Computed values

Au(111) on tetragonal zirconia-type HfO2(101) by r²SCAN+rVV10 -> metal–substrate distance 2.35 Å
Ag(001) on MgWO4(−111) (wolframite structure) by r²SCAN+rVV10 -> metal–substrate distance 1.75 Å